Calculated properties

Q: What does r2SCAN+rVV10 give for Nb₂TaRbO₈ (space group Cmc2₁, No. 36)?
A: The cell volume is 742.1 Å³ and the number of atoms in the cell is 48.

Q: What does r2SCANh give for B2 ScPt (space group Pm-3m)?
A: The cell volume is 35.32 Å³ and the number of formula units Z is 1.